With r2SCAN, we obtain for the ReSi/ZnO(0001) contact a specific interfacial energy of 1.11 J/m^2.
With r2SCAN, we obtain for WRh3 on Ge(001) a specific interfacial energy of 0.03 J/m^2.
Calculations on the RhTe2/InP(100) contact with r2SCAN yield a specific interfacial energy of 0.65 J/m^2.
Calculations on the HfRh/diamond(110) contact with r2SCAN yield a specific interfacial energy of 2.94 J/m^2.
With r2SCAN, we obtain for the IrSi/Si(100) contact, with H segregated at the interface a specific interfacial energy of 1.23 J/m^2.
Calculations on the Hf2Si/GaN(000-1) contact with r2SCAN yield a specific interfacial energy of -2.17 J/m^2.
With r2SCAN, we obtain for the Sc3CoC4/AlN(0001) contact a specific interfacial energy of 1.82 J/m^2.
With r2SCAN, we obtain for the Tm/InGaAs2(001) contact a specific interfacial energy of -3.85 J/m^2.